DFT results

compound & symmetry & method & remark & result \\
\hline
rhombohedral AuIn2Ga & #160 & AM05 & - & unit-cell volume (hexagonal axes, Z = 3) 275.3 Å³ \\
tetragonal RbPbI3 & #140 & GGA-PBEsol & - & unit-cell volume (Z = 4) 918.2 Å³ \\
chalcopyrite AgGaSe2 & - & r2SCAN+D3(BJ) & - & unit-cell volume 391.1 Å³; number of atoms in the cell 16 \\
orthorhombic TiNi5 & #65 & EAM (force field) & - & unit-cell volume 140.7 Å³; number of atoms in the cell 12 \\
rhombohedral Y3Rh2 & #148 & r²SCAN & - & unit-cell volume (hexagonal axes) 1051 Å³; number of atoms in the cell 45; volume per atom 23.36 Å³ \\
tetragonal YMn2Sn2 & #139 & PET-OMat-S (machine-learned potential) & not the ground state & unit-cell volume 212.5 Å³; number of atoms in the cell 10 \\
trigonal TiO2 & #164 & r²SCAN & - & unit-cell volume 36.45 Å³; number of formula units Z 1; volume per atom 12.15 Å³ \\
orthorhombic Ho2V4Rh & #63 & GGA-PBE & - & unit-cell volume (28 atoms) 505.7 Å³ \\